DFT (r2SCAN) run on CaCo2Si2 (I4/mmm) finished: cell volume (Z = 2) = 147.7 Å³